Simulation summary

rhombohedral Gd₂O₃ (space group R-3c), 155Gd Mössbauer parameters by r2SCAN → Gd isomer shift relative to the SmPd₃ source 0.49 mm/s, quadrupole coupling eQV_zz at the Gd site 5.15 mm/s, V_zz at the Gd nucleus 11.7 ×10²¹ V/m², EFG asymmetry parameter η at the Gd site 0.00
Ce2GdRu2 (space group C2/c), 155Gd Mössbauer spectrum by r2SCAN → Gd isomer shift relative to the SmPd₃ source 0.16 mm/s, quadrupole coupling eQV_zz at the Gd site 4.65 mm/s, V_zz at the Gd nucleus 10.6 ×10²¹ V/m², EFG asymmetry parameter η at the Gd site 0.15